Task: estimate the r2SCAN+rVV10 with HSE06 band edges result for Pm-3m Mg3NF3(100)/Pn-3m Cu2O(110).
Answer: valence offset (film less substrate) -1.32 eV and conduction offset (film less substrate) 2.21 eV